## ordered GeTe0.8Se0.2 in Imm2
r2SCAN+rVV10 results
unit-cell volume (20 atoms): 524.4 Å³

## delafossite CuLaO2 in R-3m
WC results
unit-cell volume (hexagonal axes, Z = 3): 213.4 Å³

## Ba in I4/mmm
PBEsol+D3(BJ) results
unit-cell volume (2 atoms): 105.7 Å³

## KCdBr3 in R-3
r²SCAN results
unit-cell volume (hexagonal axes): 1016 Å³
number of atoms in the cell: 30
volume per atom: 33.85 Å³

## TbPO4 in P21/c
r²SCAN results
unit-cell volume (Z = 4): 273.8 Å³
volume per atom: 11.41 Å³

## AuAg2Ti in Fmmm
BEEF-vdW results
unit-cell volume: 286.1 Å³
number of formula units Z: 4

## Hf2SiGeO8 in C222
GGA-PBE results
unit-cell volume: 289.0 Å³
number of atoms in the cell: 24
volume per atom: 12.04 Å³

## BaNa2O2 in I-42d
HSE results
unit-cell volume: 366.0 Å³
number of formula units Z: 4
volume per atom: 18.30 Å³

## HgCaTe2 in Pa-3
r2SCAN+rVV10 results
unit-cell volume (16 atoms): 518.1 Å³
volume per atom: 32.38 Å³

## SnHfTl2Se4 in C2/c
r2SCAN+rVV10 results
unit-cell volume (32 atoms): 877.1 Å³
volume per atom: 27.41 Å³

## Mg2AgGaTe3Se in P1
r²SCAN results
unit-cell volume: 243.3 Å³
number of atoms in the cell: 8

## Mn2AlB2 MAB phase in Cmmm
optPBE-vdW results
unit-cell volume (Z = 2): 91.07 Å³

## Lu2TiRe2Si4 in P21/c
GGA-PBE results
unit-cell volume (18 atoms): 290.9 Å³

## ZnMg5Te6 in P-31m
r²SCAN results
unit-cell volume (Z = 1): 311.0 Å³

## BiLi6Sb in P4/mmm
LDA results
unit-cell volume (Z = 1): 136.4 Å³

## A15 Ta3Ge in Pm-3n
r²SCAN results
unit-cell volume: 136.7 Å³
number of atoms in the cell: 8